| formula | space group | system | method | remark | result |
|---|---|---|---|---|---|
| GaZr2Hf | P4/mmm | - | DFT (r2SCAN) | - | mean Bader basin volume V_Bader of Hf 20.0 Å3; mean Bader basin volume V_Bader of Zr 18.5 Å3; mean Bader basin volume V_Bader of Ga 24.1 Å3 |
| C40 NbSi2(10-10) surface | - | Nb-terminated, with 2 Si beneath and, on the other side, terminated by 2 Si, with Si beneath | DFT (r2SCAN) | - | γ_avg 2.30 J/m²; mean tensile surface stress averaged over in-plane directions 0.5 N/m |
| Na2Cd3HfO6 | Fddd | (001) surface | DFT (r2SCAN) | - | specific surface energy 0.87 J/m² |
| Os12GeSi11 | P3 | - | r²SCAN, Reuss's bound at 300 K | - | Reuss bulk modulus K_R at 300 K (r2SCAN) 216.7 GPa |
| AlAg2Sr6 | Fmmm | - | DFT (r2SCAN) | - | ε′(633 nm) -9.6; ε_2 at 633 nm 7.7 |
| CoSr2O2Br2 | I4/mmm | - | r²SCAN+U+rVV10 | - | net magnetization 0.00 μB/atom |
| amorphous Ti68Nb32 oxide | - | - | r²SCAN+rVV10 | a learned potential made the glass; this method failed its lab check; its conductivities tend to be low | κ_AF(300 K) 1.02 W/(m·K); thermal diffusivity at 300 K 0.417 mm²/s |
| cubic GeTe(100)/HgCdTe2(001) [zincblende (100)] | - | - | r²SCAN+rVV10 | - | interfacial work of separation 0.318 J/m²; shortest nearest-neighbour distance across the interface 3.18 Å; interface dipole Δ -0.0491 eV |
| RuPt | P-3m1 | on the lattice of RuNi | DFT-PBEsol | - | calculated bandgap energy 0.00 eV |
| Al0.25Sc0.75B2 | P6/mmm | disordered solid solution | DFT (r2SCAN) | - | avg. NN spacing (Al–B) 2.49 Å; avg. NN spacing (Sc–B) 2.50 Å |
| PdLa3 | Pnma | - | DFT (r2SCAN) | - | orbital-resolved DOS at E_F for La 5d (eV⁻¹ per La atom) 0.97; orbital-resolved DOS at E_F for La 4f (eV⁻¹ per La atom) 0.10; orbital-resolved DOS at E_F for Pd 4d (eV⁻¹ per Pd atom) 0.11 |
| Cr2NbV3(PO4)6 | P1 | - | hybrid DFT (HSE06) | - | calculated bandgap energy 2.21 eV |